DFT results

formula & symmetry & case & method & result \\
\hline
ZrNi$_{2}$Si$_{2}$ & I4/mmm & (001) surface & RPBE & adsorption energy of H by RPBE -0.47 eV \\
Cu4CdIn & F-43m & (100) surface & RPBE & adsorption energy of H by RPBE -0.09 eV; adsorption energy of CH3 by RPBE 1.00 eV; adsorption energy of H less that of CH3 by RPBE -1.09 eV \\
Ru$_{2}$GaGe & P4/mmm & (102) surface & RPBE & adsorption energy of H by RPBE -0.19 eV; adsorption energy of CH3 by RPBE 0.93 eV; adsorption energy of H less that of CH3 by RPBE -1.12 eV \\
Pd$_{5}$PbP & P4/mmm & (001) surface & RPBE & adsorption energy of H by RPBE -0.24 eV; adsorption energy of S by RPBE -0.72 eV; adsorption energy of H less that of S by RPBE 0.48 eV \\